Computed values

Q: What does r2SCAN give for LaNiCuP2 in I-4m2?
A: The V_zz(La) is 1.97 ×10²¹ V/m², the asymmetry parameter η of the La EFG tensor is 0.00, the magnitude of C_Q(La) is 9.81 MHz, the highest La NQR frequency is 2.10 MHz, the V_zz(Ni) is 1.33 ×10²¹ V/m² and the asymmetry parameter η of the Ni EFG tensor is 0.00.

Task: estimate the r2SCAN+rVV10 result for InAlP2S8 in P222.
Answer: V_zz(In) -9.60 ×10²¹ V/m², asymmetry parameter η of the In EFG tensor 0.21, magnitude of C_Q(In) 179 MHz, highest In NQR frequency 29.8 MHz, V_zz(Al) -1.25 ×10²¹ V/m² and asymmetry parameter η of the Al EFG tensor 0.74

Q: What does r2SCAN+rVV10 give for Hg2TeSe in P-4m2, #115?
A: The V_zz(Te) is 5.91 ×10²¹ V/m², the asymmetry parameter η of the Te EFG tensor is 0.00, the V_zz(Se) is -4.51 ×10²¹ V/m² and the asymmetry parameter η of the Se EFG tensor is 0.00.

Q: What does r2SCAN give for MoAl6Sr4O16 in I-4m2, #119?
A: The V_zz(Sr) is 10.6 ×10²¹ V/m², the asymmetry parameter η of the Sr EFG tensor is 0.10, the magnitude of C_Q(Sr) is 77.9 MHz, the highest Sr NQR frequency is 13.0 MHz, the V_zz(Mo) is -2.53 ×10²¹ V/m² and the asymmetry parameter η of the Mo EFG tensor is 0.00.

Task: estimate the r2SCAN+rVV10 result for Ti2IrS6 in C2/m.
Answer: V_zz(Ti) -3.52 ×10²¹ V/m², asymmetry parameter η of the Ti EFG tensor 0.49, magnitude of C_Q(Ti) 21.0 MHz and highest Ti NQR frequency 4.39 MHz

Task: estimate the r2SCAN result for ZrPtAl5 in P4/mmm.
Answer: V_zz(Zr) -1.85 ×10²¹ V/m², asymmetry parameter η of the Zr EFG tensor 0.00, magnitude of C_Q(Zr) 7.87 MHz and highest Zr NQR frequency 2.36 MHz

Task: estimate the r2SCAN result for C15 Os2U.
Answer: V_zz(U) 0.00 ×10²¹ V/m²

Q: What does r2SCAN give for Mg2Rh4InSn in P4/mmm?
A: The V_zz(Sn) is 0.28 ×10²¹ V/m² and the asymmetry parameter η of the Sn EFG tensor is 0.00.

Q: What does r2SCAN give for YCu6Al5 in Fddd?
A: The V_zz(Y) is 3.90 ×10²¹ V/m² and the asymmetry parameter η of the Y EFG tensor is 0.42.

Q: What does r2SCAN+rVV10 give for YCaCsI6 in P-31c, #163?
A: The V_zz(Cs) is -1.38 ×10²¹ V/m², the asymmetry parameter η of the Cs EFG tensor is 0.00, the magnitude of C_Q(Cs) is 0.115 MHz, the highest Cs NQR frequency is 0.025 MHz, the V_zz(Ca) is -0.166 ×10²¹ V/m² and the asymmetry parameter η of the Ca EFG tensor is 0.00.

Q: What does r2SCAN+rVV10 give for K2Pt(SH)6 in P-3?
A: The V_zz(K) is 0.59 ×10²¹ V/m², the asymmetry parameter η of the K EFG tensor is 0.00, the magnitude of C_Q(K) is 0.855 MHz, the highest K NQR frequency is 0.427 MHz, the V_zz(H) is 2.04 ×10²¹ V/m² and the asymmetry parameter η of the H EFG tensor is 0.10.

Q: What does r2SCAN+rVV10 give for Bi4Al2Ba3 in C2/c, #15?
A: The V_zz(Al) is -0.25 ×10²¹ V/m², the asymmetry parameter η of the Al EFG tensor is 0.83, the magnitude of C_Q(Al) is 0.901 MHz and the highest Al NQR frequency is 0.245 MHz.

Q: What does r2SCAN+rVV10 give for C9H11NOS in P-1, #2?
A: The V_zz(O) is 16.7 ×10²¹ V/m², the asymmetry parameter η of the O EFG tensor is 0.40, the magnitude of C_Q(O) is 10.3 MHz, the highest O NQR frequency is 3.00 MHz, the V_zz(N) is -7.59 ×10²¹ V/m² and the asymmetry parameter η of the N EFG tensor is 0.38.

Task: estimate the r2SCAN result for Ir4TiLa2Ge3 in P-4m2, #115.
Answer: V_zz(La) 5.00 ×10²¹ V/m², asymmetry parameter η of the La EFG tensor 0.93, magnitude of C_Q(La) 24.9 MHz, highest La NQR frequency 4.84 MHz, V_zz(Ti) 1.60 ×10²¹ V/m² and asymmetry parameter η of the Ti EFG tensor 0.00

Q: What does r2SCAN give for NbTi7N8 in Fm-3m, #225?
A: The V_zz(Nb) is 0.00 ×10²¹ V/m².

Task: estimate the r2SCAN result for ZnHf2Ge4 in Cmcm, #63.
Answer: V_zz(Zn) 0.08 ×10²¹ V/m², asymmetry parameter η of the Zn EFG tensor 0.08, magnitude of C_Q(Zn) 0.221 MHz and highest Zn NQR frequency 0.066 MHz

Task: estimate the r2SCAN+U+rVV10 result for WHCl6 in P-1, #2.
Answer: V_zz(W) -29.3 ×10²¹ V/m², asymmetry parameter η of the W EFG tensor 0.24, V_zz(H) 0.53 ×10²¹ V/m², asymmetry parameter η of the H EFG tensor 0.25, magnitude of C_Q(H) 0.037 MHz and highest H NQR frequency 0.030 MHz

Task: estimate the r2SCAN result for YScTeO6 in P-31c.
Answer: V_zz(Te) 1.61 ×10²¹ V/m², asymmetry parameter η of the Te EFG tensor 0.00, V_zz(O) 10.5 ×10²¹ V/m², asymmetry parameter η of the O EFG tensor 0.28, magnitude of C_Q(O) 6.47 MHz and highest O NQR frequency 1.91 MHz

Q: What does r2SCAN give for RbRuF6 in R-3m?
A: The V_zz(Rb) is 2.24 ×10²¹ V/m², the asymmetry parameter η of the Rb EFG tensor is 0.00, the magnitude of C_Q(Rb) is 7.23 MHz, the highest Rb NQR frequency is 3.62 MHz, the V_zz(Ru) is -0.62 ×10²¹ V/m² and the asymmetry parameter η of the Ru EFG tensor is 0.00.

Q: What does r2SCAN+rVV10 give for C9H8N3O5SV in P21/m?
A: The V_zz(V) is 5.22 ×10²¹ V/m², the asymmetry parameter η of the V EFG tensor is 0.10, the magnitude of C_Q(V) is 6.56 MHz, the highest V NQR frequency is 1.40 MHz, the V_zz(S) is 15.7 ×10²¹ V/m² and the asymmetry parameter η of the S EFG tensor is 0.37.

Task: estimate the r2SCAN result for Pd2PtTe2 in Ibam.
Answer: V_zz(Pd) -1.97 ×10²¹ V/m², asymmetry parameter η of the Pd EFG tensor 0.50, magnitude of C_Q(Pd) 31.4 MHz, highest Pd NQR frequency 9.02 MHz and V_zz(Te) -14.7 ×10²¹ V/m²

Task: estimate the r2SCAN result for In2PtBa6O in Fm-3m, #225.
Answer: V_zz(Ba) -9.97 ×10²¹ V/m², asymmetry parameter η of the Ba EFG tensor 0.00, magnitude of C_Q(Ba) 56.9 MHz, highest Ba NQR frequency 28.5 MHz, V_zz(Pt) 0.00 ×10²¹ V/m² and V_zz(In) 0.00 ×10²¹ V/m²

Task: estimate the r2SCAN result for YPd8Ga4 in I4/mmm.
Answer: V_zz(Y) 1.78 ×10²¹ V/m², asymmetry parameter η of the Y EFG tensor 0.00, V_zz(Ga) 6.32 ×10²¹ V/m², asymmetry parameter η of the Ga EFG tensor 0.08, magnitude of C_Q(Ga) 26.1 MHz and highest Ga NQR frequency 13.1 MHz

Q: What does r2SCAN+rVV10 give for Sr2SnAsP in P21/m?
A: The V_zz(Sn) is -13.7 ×10²¹ V/m², the asymmetry parameter η of the Sn EFG tensor is 0.11, the V_zz(As) is -20.7 ×10²¹ V/m², the asymmetry parameter η of the As EFG tensor is 0.53, the magnitude of C_Q(As) is 155 MHz and the highest As NQR frequency is 81.3 MHz.

Q: What does r2SCAN give for RbH3 in R3m, #160?
A: The V_zz(Rb) is -0.75 ×10²¹ V/m², the asymmetry parameter η of the Rb EFG tensor is 0.03, the magnitude of C_Q(Rb) is 2.41 MHz and the highest Rb NQR frequency is 1.20 MHz.

Q: What does r2SCAN give for FeTi6Te2 in P-62m, #189?
A: The V_zz(Fe) is 7.42 ×10²¹ V/m², the asymmetry parameter η of the Fe EFG tensor is 0.00, the V_zz(Te) is -5.99 ×10²¹ V/m² and the asymmetry parameter η of the Te EFG tensor is 0.00.

Q: What does r2SCAN+rVV10 give for C14H13CoNO7 in P-1, #2?
A: The V_zz(N) is -4.96 ×10²¹ V/m², the asymmetry parameter η of the N EFG tensor is 0.16, the magnitude of C_Q(N) is 2.45 MHz, the highest N NQR frequency is 1.94 MHz, the V_zz(Co) is -10.8 ×10²¹ V/m² and the asymmetry parameter η of the Co EFG tensor is 0.76.

Task: estimate the r2SCAN result for Al3Rh2FeTi3 in P-62m, #189.
Answer: V_zz(Rh) 3.34 ×10²¹ V/m², asymmetry parameter η of the Rh EFG tensor 0.01, V_zz(Al) 0.68 ×10²¹ V/m², asymmetry parameter η of the Al EFG tensor 0.48, magnitude of C_Q(Al) 2.40 MHz and highest Al NQR frequency 0.691 MHz

Task: estimate the r2SCAN+rVV10 result for ScKGe2Cl8 in P-1, #2.
Answer: V_zz(K) -1.97 ×10²¹ V/m², asymmetry parameter η of the K EFG tensor 0.32, magnitude of C_Q(K) 2.87 MHz, highest K NQR frequency 1.46 MHz, V_zz(Sc) -4.05 ×10²¹ V/m² and asymmetry parameter η of the Sc EFG tensor 0.14

Q: What does r2SCAN+rVV10 give for Al2CaBa2Sb4 in C2/m, #12?
A: The V_zz(Ba) is -1.43 ×10²¹ V/m², the asymmetry parameter η of the Ba EFG tensor is 0.32, the magnitude of C_Q(Ba) is 8.14 MHz, the highest Ba NQR frequency is 4.14 MHz, the V_zz(Ca) is 3.00 ×10²¹ V/m² and the asymmetry parameter η of the Ca EFG tensor is 0.04.

Task: estimate the r2SCAN result for Pt4RhY in Cmmm, #65.
Answer: V_zz(Y) 10.0 ×10²¹ V/m² and asymmetry parameter η of the Y EFG tensor 0.16

Q: What does r2SCAN+rVV10 give for Ge(BF4)2 in C2/m?
A: The V_zz(Ge) is -4.98 ×10²¹ V/m², the asymmetry parameter η of the Ge EFG tensor is 0.17, the magnitude of C_Q(Ge) is 23.6 MHz, the highest Ge NQR frequency is 3.93 MHz, the V_zz(B) is -0.30 ×10²¹ V/m² and the asymmetry parameter η of the B EFG tensor is 0.36.